DFT results

Within DFT-LDA, CrIn12 [Im-3] (remark: not the ground state; doubtful: it includes the strain energy of another functional's geometry) is found to have an energy of formation of 0.09 eV per atom.
intermetallic BaCu2Sn [No. 166] was studied in rev-vdW-DF2, where its energy of formation equals -0.21 eV per atom.